{"formula": "Ba4Hf3S10", "sg": "I4/mmm", "xc": "r²SCAN+rVV10", "energy separation between the two highest valence bands [eV]": 0.00}
{"formula": "Ca5PaN5", "sg": "C2/m", "xc": "r2SCAN", "energy separation between the two highest valence bands [eV]": 0.06}
{"formula": "NaNbO3", "sg": "R3c", "xc": "r2SCAN", "energy separation between the two highest valence bands [eV]": 0.00}
{"formula": "PmCuOS", "sg": "P4/nmm", "xc": "r2SCAN", "energy separation between the two highest valence bands [eV]": 0.00}
{"formula": "Cs2SbCl7", "sg": "Fm-3m", "xc": "r²SCAN+rVV10", "energy separation between the two highest valence bands [eV]": 0.00}
{"formula": "KPH2Cl8", "sg": "P-1", "xc": "r²SCAN+rVV10", "energy separation between the two highest valence bands [eV]": 0.11}
{"formula": "RbAuPo", "sg": "Pmma", "xc": "r²SCAN+rVV10", "energy separation between the two highest valence bands [eV]": 0.43}
{"formula": "Tl2Y2TiS6", "sg": "C2/m", "xc": "r²SCAN+rVV10", "energy separation between the two highest valence bands [eV]": 0.67}
{"formula": "Na3Y2ScSe6", "sg": "C2/m", "xc": "r²SCAN+rVV10", "energy separation between the two highest valence bands [eV]": 0.00}
{"formula": "parakeldyshite (Na2ZrSi2O7)", "sg": "P-1", "xc": "r2SCAN", "energy separation between the two highest valence bands [eV]": 0.07}
{"formula": "AgHg2AlSe4", "sg": "I-42m", "xc": "r²SCAN+rVV10", "energy separation between the two highest valence bands [eV]": 0.00}
{"formula": "HgTlAt", "sg": "P4/nmm", "xc": "r²SCAN+rVV10", "energy separation between the two highest valence bands [eV]": 0.52}
{"formula": "Ca2RhTaO6", "sg": "P2_1/c", "xc": "r2SCAN", "energy separation between the two highest valence bands [eV]": 0.00}
{"formula": "C16H12BClN2", "sg": "P2_1", "xc": "r²SCAN+rVV10", "energy separation between the two highest valence bands [eV]": 0.00}
{"formula": "La2CuInS5", "sg": "Pnma", "xc": "r2SCAN", "energy separation between the two highest valence bands [eV]": 0.00}
{"formula": "Pr2SbO5F", "sg": "P2_1/c", "xc": "r2SCAN", "energy separation between the two highest valence bands [eV]": 0.00}
{"formula": "CdZnSeS", "sg": "P3m1", "xc": "r2SCAN", "energy separation between the two highest valence bands [eV]": 0.00}
{"formula": "Li2PbHgBr6", "sg": "R3", "xc": "r²SCAN+rVV10", "energy separation between the two highest valence bands [eV]": 0.34}
{"formula": "CsTmS2", "sg": "P6_3/mmc", "xc": "r²SCAN+rVV10", "energy separation between the two highest valence bands [eV]": 0.00}
{"formula": "Cd2ScSbO6", "sg": "R3", "xc": "r2SCAN", "energy separation between the two highest valence bands [eV]": 0.00}
{"formula": "BaCeV2O8", "sg": "P-3m1", "xc": "r2SCAN", "energy separation between the two highest valence bands [eV]": 0.06}
{"formula": "GeIrSe", "sg": "P2_1", "xc": "r2SCAN", "energy separation between the two highest valence bands [eV]": 0.00}
{"formula": "KNa4SbO5", "sg": "C2/m", "xc": "r2SCAN", "energy separation between the two highest valence bands [eV]": 0.10}
{"formula": "Mg3AsN", "sg": "R-3c", "xc": "r2SCAN", "energy separation between the two highest valence bands [eV]": 0.00}
{"formula": "Pb3O2(CO3)", "sg": "Pnma", "xc": "r²SCAN+rVV10", "energy separation between the two highest valence bands [eV]": 0.00}
{"formula": "Na3In2GaO6", "sg": "C2/m", "xc": "r2SCAN", "energy separation between the two highest valence bands [eV]": 0.00}
{"formula": "Ag3PO4", "sg": "Pmn2_1", "xc": "r2SCAN", "energy separation between the two highest valence bands [eV]": 0.00}
{"formula": "Fr3RuH7", "sg": "Fmm2", "xc": "r2SCAN", "energy separation between the two highest valence bands [eV]": 0.00}
{"formula": "Tl4Ca3F10", "sg": "I4/mmm", "xc": "r2SCAN", "energy separation between the two highest valence bands [eV]": 0.00}
{"formula": "Rb2K3AuP2", "sg": "P6_3/mmc", "xc": "r²SCAN+rVV10", "energy separation between the two highest valence bands [eV]": 0.00}
{"formula": "Ag5BiTe4", "sg": "Pmmn", "xc": "r²SCAN+rVV10", "energy separation between the two highest valence bands [eV]": 0.00}
{"formula": "Cs3RbCu2P2", "sg": "Pm", "xc": "r²SCAN+rVV10", "energy separation between the two highest valence bands [eV]": 0.65}